Simulation summary

Task: estimate the r2SCAN result for Hf₂Nb₂Ge₂C₃ in R-3m.
Answer: unit cell volume (hexagonal axes, Z = 3) 382.6 Å³

Task: estimate the SevenNet-0 (machine-learned potential) result for ordered Hf₀.₅Zr₀.₅ in P-6m2.
Answer: unit cell volume (2 atoms) 46.00 Å³

Task: estimate the PBE result for GeSiCSn in Pmm2.
Answer: unit cell volume 74.32 Å³, number of formula units Z 1 and volume per atom 18.58 Å³

Task: estimate the PBEsol result for Mg₂GeSiP₄ in I-4.
Answer: unit cell volume 340.9 Å³ and number of atoms in the cell 16

Task: estimate the r2SCAN result for Zn₂₀W₆ON₂₄Te in P3.
Answer: unit cell volume (Z = 1) 654.2 Å³

Task: estimate the r²SCAN+rVV10 result for KH₃TeO₄ in P2₁.
Answer: unit cell volume (18 atoms) 240.8 Å³

Task: estimate the OFR2 result for V4AlC2P in P-6m2.
Answer: unit cell volume (8 atoms) 91.24 Å³

Task: estimate the r²SCAN+U result for K13Fe4O17 in I-4.
Answer: unit cell volume (Z = 2) 1275 Å³ and volume per atom 18.75 Å³

Q: What does r2SCAN give for TaMo₂C₂ (tantalum molybdenum carbide) in R-3m?
A: The unit cell volume (hexagonal axes) is 179.3 Å³ and the number of atoms in the cell is 15.

Task: estimate the B1WC result for Na2MnSnI6 in R3.
Answer: unit cell volume (hexagonal axes) 1084 Å³ and number of atoms in the cell 30

Q: What does PBEsol give for the V-Mo compound V₃Mo₂ in R-3m?
A: The unit cell volume (hexagonal axes) is 207.6 Å³ and the number of formula units Z is 3.

Q: What does r²SCAN+rVV10 give for K4Sn3Se8 in Ccce?
A: The unit cell volume (60 atoms) is 1855 Å³.

Q: What does AM05 give for Cd5S2SeTe2 in I-4m2?
A: The unit cell volume is 590.1 Å³ and the number of atoms in the cell is 20.

Task: estimate the r²SCAN+rVV10 result for CdI2-type SnSe₂.
Answer: unit cell volume 79.17 Å³ and number of formula units Z 1

Q: What does r2SCAN give for Ta₆Au₂C₃ (tantalum gold carbide) in R-3m?
A: The unit cell volume (hexagonal axes) is 960.3 Å³ and the number of atoms in the cell is 66.

Q: What does r2SCAN give for Y₂Pd₂Pt₄Si (yttrium palladium platinum silicide) in I4/mmm?
A: The unit cell volume is 318.8 Å³ and the number of formula units Z is 2.

Q: What does r2SCAN give for Rb₃Pd₂O₄ (rubidium palladium oxide) in Cmcm?
A: The unit cell volume is 699.5 Å³ and the number of atoms in the cell is 36.

Task: estimate the PBE result for LiH (lithium hydride) in Fm-3m.
Answer: unit cell volume (8 atoms) 64.90 Å³

Q: What does r²SCAN+rVV10 give for SrSb2SeF in C2/m?
A: The unit cell volume is 505.8 Å³ and the number of formula units Z is 4.

Q: What does PBE give for L12 Pt₃In in Pm-3m?
A: The unit cell volume (Z = 1) is 66.71 Å³ and the volume per atom is 16.68 Å³.

Task: estimate the PET-OMAD-S (machine-learned potential) result for the Ag-Cu-Sn compound AgCuSn in I4/mmm.
Answer: unit cell volume (Z = 4) 212.7 Å³

Task: estimate the PBE result for ordered Ba₀.₇₅Sr₀.₂₅O in Pm-3m.
Answer: unit cell volume 165.0 Å³, number of atoms in the cell 8 and volume per atom 20.63 Å³

Q: What does r²SCAN+rVV10 give for CsN₂ (cesium nitride) in Immm?
A: The unit cell volume is 147.0 Å³ and the number of formula units Z is 2.

Q: What does r²SCAN+rVV10 give for GeSbS₂I in P2₁/m?
A: The unit cell volume is 271.4 Å³, the number of formula units Z is 2 and the volume per atom is 27.14 Å³.

Q: What does PBEsol give for ScLaBiFeO6 in R3?
A: The unit cell volume (hexagonal axes, 30 atoms) is 383.4 Å³.

Q: What does LDA give for Hf₃ZrO₄S₂Te₂ in P1?
A: The unit cell volume is 192.9 Å³ and the number of formula units Z is 1.

Task: estimate the r²SCAN+rVV10 result for TiCu2Si2 in I4/mmm.
Answer: unit cell volume (10 atoms) 133.3 Å³

Task: estimate the PBE result for In4AlSb5 in R3m.
Answer: unit cell volume (hexagonal axes) 1055 Å³, number of formula units Z 3 and volume per atom 35.17 Å³

Task: estimate the r2SCAN result for La₂Au₄GeSi₃ in P-4m2.
Answer: unit cell volume 200.8 Å³ and number of formula units Z 1

Task: estimate the r²SCAN+D4 result for AgIBr₂ in C2/m.
Answer: unit cell volume (8 atoms) 247.3 Å³

Task: estimate the r²SCAN+U+rVV10 result for CoHfSnO₆ (cobalt hafnium tin oxide) in P-1.
Answer: unit cell volume 412.6 Å³, number of formula units Z 4 and volume per atom 11.46 Å³

Q: What does rev-vdW-DF2 give for Zr₂S₃Se in P3m1?
A: The unit cell volume is 141.3 Å³, the number of formula units Z is 1 and the volume per atom is 23.55 Å³.